Compound	Space group	Functional	Result
AgAlPbS4	C2, No. 5	hybrid DFT (HSE06)	volume of the unit cell (Z = 6) 1044 Å³; volume per atom 24.87 Å³
Be3Hg5S6Se2	P3m1, No. 156	MACE-MPA-0 (machine-learned potential)	volume of the unit cell (Z = 1) 363.0 Å³
Gd4MnFe3Si4	I-42m, No. 121	MACE-MPA-0 (machine-learned potential)	volume of the unit cell 435.2 Å³; number of formula units Z 2
InHgBi2As2	Pm	DFT (r2SCAN)	volume of the unit cell (Z = 1) 164.7 Å³; volume per atom 27.44 Å³
Mn2PtTe3I2	P63/mmc	r²SCAN+rVV10	volume of the unit cell (16 atoms) 459.7 Å³
Cu2SnSb2	P63/mmc	DFT (r2SCAN)	volume of the unit cell 209.8 Å³; number of atoms in the cell 10
Pb5SnSe6	P2/m	hybrid DFT (HSE06)	volume of the unit cell (12 atoms) 348.0 Å³
PtPdGeSi	Cc, No. 9	DFT (PBEsol)	volume of the unit cell (32 atoms) 491.6 Å³